DFT results

Hole-type charge carriers in ReO3-type UO3 was studied in HSE06 with spin–orbit coupling, where its thermopower S with 1e+18 carriers/cm³ at 600 K equals 603 uV/K, its thermopower S with 1e+19 carriers/cm³ at 600 K equals 406 uV/K, its thermopower S with 1e+20 carriers/cm³ at 600 K equals 215 uV/K and its thermopower S with 1e+21 carriers/cm³ at 600 K equals 71 uV/K. Within HSE06 with spin–orbit coupling, holes in Zn3In2Te6 (space group R3) is found to have a thermopower S with 1e+18 carriers/cm³ at 600 K of 563 uV/K, a thermopower S with 1e+19 carriers/cm³ at 600 K of 367 uV/K, a thermopower S with 1e+20 carriers/cm³ at 600 K of 181 uV/K and a thermopower S with 1e+21 carriers/cm³ at 600 K of 54 uV/K. Within HSE06 with spin–orbit coupling, electron transport in α-WSi2 is found to have a thermopower S with 1e+18 carriers/cm³ at 600 K of 0 uV/K, a thermopower S with 1e+19 carriers/cm³ at 600 K of 0 uV/K, a thermopower S with 1e+20 carriers/cm³ at 600 K of 0 uV/K and a thermopower S with 1e+21 carriers/cm³ at 600 K of -2 uV/K. Electron transport in KSeO2F (space group P21/m, monoclinic) was studied in r2SCAN with spin–orbit coupling, where its thermopower S with 1e+18 carriers/cm³ at 600 K equals -740 uV/K, its thermopower S with 1e+19 carriers/cm³ at 600 K equals -542 uV/K, its thermopower S with 1e+20 carriers/cm³ at 600 K equals -345 uV/K and its thermopower S with 1e+21 carriers/cm³ at 600 K equals -158 uV/K. Within r2SCAN with spin–orbit coupling, hole-type charge carriers in SrHf(BO3)2 (space group R-3, rhombohedral) is found to have a thermopower S with 1e+18 carriers/cm³ at 600 K of 779 uV/K, a thermopower S with 1e+19 carriers/cm³ at 600 K of 580 uV/K, a thermopower S with 1e+20 carriers/cm³ at 600 K of 383 uV/K and a thermopower S with 1e+21 carriers/cm³ at 600 K of 191 uV/K. Within r2SCAN with spin–orbit coupling, electron transport in Ge2OF5 (space group C2/m, monoclinic) is found to have a thermopower S with 1e+18 carriers/cm³ at 600 K of -515 uV/K, a thermopower S with 1e+19 carriers/cm³ at 600 K of -319 uV/K and a thermopower S with 1e+20 carriers/cm³ at 600 K of -140 uV/K. Within r2SCAN with spin–orbit coupling, hole-type charge carriers in BiCuO2 (space group C2/m, monoclinic) (remark: The undoped crystal's own electrons and holes change the coefficient by 10 μV/K or more up to 10¹⁹ per cm³ at 900 K, and the second set's often at heavier doping and lower temperature too. Those values, of which some even have their sign reversed, hang on the gap, and on giving electrons and holes the same relaxation time. r2SCAN usually makes a gap too narrow. HSE06 gives these bands a gap of 1.86 eV) is found to have a thermopower S with 1e+18 carriers/cm³ at 600 K of 795 uV/K, a thermopower S with 1e+19 carriers/cm³ at 600 K of 601 uV/K, a thermopower S with 1e+20 carriers/cm³ at 600 K of 403 uV/K and a thermopower S with 1e+21 carriers/cm³ at 600 K of 205 uV/K. Within r2SCAN with spin–orbit coupling, hole-type charge carriers in InOBr (space group Pmmn, orthorhombic) is found to have a thermopower S with 1e+18 carriers/cm³ at 600 K of 756 uV/K, a thermopower S with 1e+19 carriers/cm³ at 600 K of 558 uV/K, a thermopower S with 1e+20 carriers/cm³ at 600 K of 363 uV/K and a thermopower S with 1e+21 carriers/cm³ at 600 K of 185 uV/K. Electron transport in wurtzite-derived BeSiN2 was studied in r2SCAN with spin–orbit coupling, where its thermopower S with 1e+18 carriers/cm³ at 600 K equals -555 uV/K, its thermopower S with 1e+19 carriers/cm³ at 600 K equals -358 uV/K, its thermopower S with 1e+20 carriers/cm³ at 600 K equals -175 uV/K and its thermopower S with 1e+21 carriers/cm³ at 600 K equals -87 uV/K. Electron transport in TlAlF4 (space group C2/c, monoclinic) was studied in HSE06 with spin–orbit coupling, where its thermopower S with 1e+18 carriers/cm³ at 600 K equals -678 uV/K, its thermopower S with 1e+19 carriers/cm³ at 600 K equals -480 uV/K, its thermopower S with 1e+20 carriers/cm³ at 600 K equals -283 uV/K and its thermopower S with 1e+21 carriers/cm³ at 600 K equals -105 uV/K. Hole-type charge carriers in GaSnO(BO3) (space group Pnma, orthorhombic) was studied in HSE06 with spin–orbit coupling, where its thermopower S with 1e+18 carriers/cm³ at 600 K equals 662 uV/K, its thermopower S with 1e+19 carriers/cm³ at 600 K equals 464 uV/K, its thermopower S with 1e+20 carriers/cm³ at 600 K equals 269 uV/K and its thermopower S with 1e+21 carriers/cm³ at 600 K equals 99 uV/K. Within r2SCAN with spin–orbit coupling, hole-type charge carriers in AgHfF5 (space group Immm, orthorhombic) is found to have a thermopower S with 1e+18 carriers/cm³ at 600 K of 811 uV/K, a thermopower S with 1e+19 carriers/cm³ at 600 K of 612 uV/K, a thermopower S with 1e+20 carriers/cm³ at 600 K of 414 uV/K and a thermopower S with 1e+21 carriers/cm³ at 600 K of 214 uV/K.